Computed values

r²SCAN+D4 run on As2O3 [C2] finished: unit cell volume = 167.5 Å³, number of formula units Z = 2
r²SCAN+rVV10 run on SiGe3C4 [Pm-3m, cubic] finished: unit cell volume = 78.21 Å³, number of atoms in the cell = 8, volume per atom = 9.776 Å³
SevenNet-0 (machine-learned potential) run on TiZrNi [I4mm] finished: cell volume (Z = 2) = 100.8 Å³
DFT-r2SCAN run on Ba5LiZn4 [P4/mmm] finished: unit cell volume = 357.3 Å³, number of atoms in the cell = 10
DFT (LDA) run on CsCl-type CoFe finished: unit cell volume = 21.21 Å³, number of atoms in the cell = 2
SCAN+rVV10 run on Pd3NiSi2 [P-4m2, tetragonal] finished: unit cell volume (6 atoms) = 85.30 Å³, volume per atom = 14.22 Å³
PET-OMAD-S (machine-learned potential) run on CdSnSeTe [P3m1] finished: conventional cell volume (4 atoms) = 131.7 Å³, volume per atom = 32.93 Å³
PET-OMAD-S (machine-learned potential) run on PtCu5 [P2/m, monoclinic] finished: conventional cell volume = 72.50 Å³, number of atoms in the cell = 6
MS0 run on strontium orthosilicate [Fddd, orthorhombic] finished: unit-cell volume (56 atoms) = 856.3 Å³
PET-OMAD-S (machine-learned potential) run on Ge2SiN4 [I-42d] finished: volume of the unit cell (28 atoms) = 299.9 Å³
DFT (LDA) run on ZrPd [Cmcm] finished: unit-cell volume (Z = 4) = 144.5 Å³
r²SCAN+rVV10 run on BiInS [C2/m, monoclinic] finished: volume of the conventional unit cell (Z = 4) = 358.8 Å³